Task: estimate the r2SCAN result for ordered YSe1.75S0.25 in P1.
Answer: bulk modulus 75 GPa

Q: What does r2SCAN give for Cu3GaGe4La2 in P-4m2?
A: The plasma energy ħω_p is 2.96 eV, the rms electron group velocity at EF is 5.40 ×10⁵ m/s, the resistivity–mean free path product (ρλ) is 35.2 ×10⁻¹⁶ Ω m², the minimum unscreened plasma frequency is 1.58 eV, the ħω_p (max) is 3.45 eV and the resistivity × MFP along the best axis is 27.5 ×10⁻¹⁶ Ω m².

Q: What does r2SCAN give for CrPtRh4 in Pmmm (remark: metallic, and in good metals electrons carry most of the heat)?
A: The bulk modulus divided by modulus of rigidity is 1.82, the P-wave velocity VP is 5.72 km s⁻¹, the speed of sound (transverse waves) is 3.22 km s⁻¹, the average sound speed v_avg is 3.58 km s⁻¹, the Debye characteristic temperature is 444 K and the κL,min is 1.2 W/m-K.

Task: estimate the r2SCAN result for BaNiO2 in P3_121 (on the lattice of BaZnO2).
Answer: largest local magnetic moment (spin contribution) 1.591 μ_B

Q: What does r2SCAN+rVV10 give for amorphous Si oxynitride with 95% N (remark: a learned potential made the glass)?
A: The density is 3.06 g cm⁻³.

Q: What does r2SCAN give for Ba2TiOF6 in Cc?
A: The rms vibrational amplitude of barium along a single axis at T = 298 K is 0.095 Å, the rms vibrational amplitude of titanium along a single axis at T = 298 K is 0.082 Å, the rms vibrational amplitude of oxygen along a single axis at T = 298 K is 0.115 Å and the rms vibrational amplitude of fluorine along a single axis at T = 298 K is 0.119 Å.

Q: What does r2SCAN give for Hf4N in Pm-3m?
A: The electric field gradient Vzz at N is 0.00 ×10²¹ V/m².

Task: estimate the r2SCAN+rVV10 result for RhSbSe4 in C2/m (at 600 K).
Answer: intragrain lattice thermal conductivity along a for a grain size of 100 nm 0.74 W/m-K, b-axis κph within one 100 nm crystallite 7.7 W/m-K and intragrain lattice thermal conductivity along c for a grain size of 100 nm 6.6 W/m-K

Q: What does r2SCAN give for Mg3MoN4 in Pmn2_1?
A: The index of refraction for a-polarized light is 2.217, the refractive index for polarisation parallel to the b-axis is 2.163 and the refractive index for light polarized along the c axis is 2.245.

Q: What does PBEsol give for Ca4SeSr2Te5 in C2/m?
A: The V/N is 31.7 A^3/atom.

Q: What does r2SCAN give for Gd3N2S in P-3m1?
A: The wavelength of the dip in R(λ) is 610 nm and the R at the reflectance dip is 12 %.

Task: estimate the PBEsol result for MoSnTi2 in Cmcm.
Answer: V/N 16.7 A^3/atom

Task: estimate the r2SCAN result for Cu52Zr48 glass (remark: a learned potential made the glass).
Answer: density 7.437 g cm⁻³, average atomic coordination 12.047, bond length averaged over all bonds 2.886 Å and formation energy per atom -0.055 eV/atom

Task: estimate the r2SCAN+rVV10 result for Ge2SbTe4 in C2/m.
Answer: calculated energy band gap 0.00 eV

Task: estimate the r2SCAN result for Ag9Si2O8(NO3) in P1.
Answer: electron density-of-states effective mass 0.59 m_e, effective density of states in the conduction band at 300 K 1.1e+19 cm⁻³, energy separation between the two lowest conduction bands 1.69 eV, effective mass of a hole (m*h) 6.4 m_e, hole density-of-states effective mass 9.3 m_e and valence-band effective DOS at 300 K 7.1e+20 cm⁻³

Q: What does r2SCAN give for BaTeS3 in Pnma?
A: The calculated energy band gap is 2.17 eV.

Q: What does r2SCAN give for BaInSn in P-6m2?
A: The per-atom electron population of the occupied Ba(5p) states is 6.0, the centre of gravity of the occupied Ba 5p states with respect to the Fermi energy is -14.14 eV, the per-atom electron population of the occupied In(5s) states is 1.2, the centre of gravity of the occupied In 5s states with respect to the Fermi energy is -6.23 eV, the per-atom electron population of the occupied In(5p) states is 2.5 and the centre of gravity of the occupied In 5p states with respect to the Fermi energy is -2.71 eV.

Task: estimate the r2SCAN result for Al3CrV4 in Pmmm.
Answer: NN V–Al separation 2.63 Å, distance between nearest aluminum atoms 2.65 Å, NN Cr–Al separation 2.65 Å and distance between nearest vanadium atoms 2.65 Å

Task: estimate the r2SCAN+U result for Ba8Mn8O21 in Pm.
Answer: heat of formation -2.56 eV/atom

Task: estimate the r2SCAN result for Au15In2Sr2 in R-3m.
Answer: ⟨ε2^inter⟩ (800–2500 nm) 44

Task: estimate the r2SCAN result for AcGaLa2N4 in Cmcm.
Answer: hull distance 58 meV per atom, atomisation energy per atom 5.40 eV/atom, density 7.59 g cm⁻³ and spin-orbit-corrected formation energy per atom -1.228 eV/atom

Q: What does PBEsol give for TaV2Si6 in C222 (at 7.5 GPa)?
A: The D(E) averaged from about 0.2 eV below to about 0.2 eV above EF is 0.482 states/eV per atom.

In experiments on CuInSe2 (chalcopyrite, I-42d), the Debye temperature is 221.9 K.
Task: estimate the r2SCAN+rVV10 result for CuAu-ordered copper indium diselenide.
Answer: ⟨ωph⟩ 138 cm^-1, Debye temperature from the first moment of the phonon density of states 264 K, largest phonon DOS gap 19 cm^-1, zero-point energy 25.6 meV per atom and specific heat capacity at constant volume cV (T = 298 K) 0.284 J/(g K)

Q: What does r2SCAN give for BaAl(BO3)F2 in P63/m?
A: The rms vibrational amplitude of barium along a single axis at T = 0 K is 0.038 Å, the rms vibrational amplitude of aluminum along a single axis at T = 0 K is 0.045 Å, the rms vibrational amplitude of boron along a single axis at T = 0 K is 0.052 Å, the rms vibrational amplitude of oxygen along a single axis at T = 0 K is 0.057 Å and the rms vibrational amplitude of fluorine along a single axis at T = 0 K is 0.065 Å.